Simulation summary

We ran DFT (PBEsol) on B$_{2}$PN (R3m) and found that its lowest zone-centre optic mode frequency (negative when imaginary) is 289.6 cm^-1, its average linear thermal expansion coefficient at room temperature is 4.594 10⁻⁶/K, its α$_{⊥c}$(300 K) is 6.218 10⁻⁶/K, its linear expansion coefficient α$_{∥c}$ at room temperature is 1.346 10⁻⁶/K, its mean Gruneisen parameter ⟨γ⟩ (300 K) is 1.219 and its heat capacity at constant pressure (300 K) is 52.68 J/(mol K).